UFeS3 (Cmcm) by GGA-PBEsol (remark: another spin order may be lower) -> total magnetization 2.01 μB per formula unit
D019 MoCo3 (P63/mmc) by r²SCAN (remark: other calculations of this phase find no net moment) -> total spin moment 1.93 μB per formula unit
BiAs (Pnma, no. 62) by HSE06+D3 -> total magnetic moment 0.00 μB per formula unit
YVCo3 (R-3m) by r²SCAN (remark: the magnetic order is undecided) -> total spin moment 2.18 μB per formula unit
NiRuSbO<sub>6</sub> (P-42<sub>1</sub>m, no. 113) by r2SCAN+U -> total magnetic moment per formula unit 0.00 Bohr magnetons
Gd2Fe21B6 (Fm-3m) by PBE+U (remark: another spin order may be lower) -> magnetic moment 28.7 μB per formula unit
PbNpBr<sub>6</sub> (C2/m, no. 12) by r2SCAN+rVV10 -> total magnetization 3.00 μB per formula unit
Cr<sub>2</sub>GaN (R3m, no. 160) by HSE06 (remark: another spin order may be lower) -> net moment per formula unit 4.75 μB
GaSbO4 (I41md) by r2SCAN+rVV10 -> total spin moment per formula unit 0.00 μB
Pb<sub>3</sub>Sb<sub>8</sub>S<sub>15</sub> (C2/c, no. 15) by r2SCAN+rVV10 -> magnetic moment 0.00 μB per formula unit
Ag2CdSiSe4 (I-42m) by r2SCANh -> total magnetic moment 0.00 μB/formula unit
Sc<sub>8</sub>Hf<sub>6</sub>N<sub>9</sub> (R-3m, no. 166) by r²SCAN -> total magnetic moment per formula unit 0.00 μB
Y<sub>3</sub>Pd<sub>2</sub> (R-3, no. 148) by GGA-PBEsol -> total spin moment per formula unit 0.00 μB
URu3B2 (P6/mmm) by GGA-PBEsol -> magnetic moment per formula unit 1.29 μB
VAl2Fe (I-4m2) by r²SCAN (remark: doubtful; another spin order may be lower) -> total magnetic moment per formula unit 0.66 μB
CaCoCO<sub>4</sub> (Ccc2, no. 37) by PBE+U -> magnetic moment 0.00 μB/formula unit
CdVO<sub>3</sub> (Cmcm, no. 63) by r²SCAN (remark: other calculations of this phase find no net moment) -> total magnetic moment per formula unit 1.0 μB
spinel NiCo<sub>2</sub>S<sub>4</sub> by r²SCAN -> magnetic moment 0.00 μB per formula unit
Mg<sub>3</sub>Mn<sub>3</sub>Se<sub>2</sub>Te<sub>4</sub> (P3m1, no. 156) by GGA-PBEsol (remark: another spin order may be lower) -> net magnetic moment 14.89 μB/formula unit
Fe<sub>2</sub>CoPd<sub>3</sub>Ni<sub>2</sub> (R3m, no. 160) by GGA-PBEsol (remark: another spin order may be lower) -> total spin moment 9.55 μB per formula unit
Cs<sub>2</sub>ScV<sub>3</sub>F<sub>12</sub> (R-3m, no. 166) by r2SCAN+U -> magnetic moment per formula unit 8.00 μB
KTlInAlTe<sub>4</sub> (P4/nbm, no. 125) by r2SCAN+rVV10 -> total spin moment per formula unit 0.00 μB
hexagonal Co<sub>3</sub>N by r2SCAN+rVV10 (remark: other calculations of this phase find no net moment) -> net moment 3.78 μB/formula unit
CuZn<sub>7</sub>Ge<sub>8</sub>N<sub>16</sub> (P1, no. 1) by r²SCAN (remark: the magnetic order is undecided) -> magnetic moment 1.00 μB per formula unit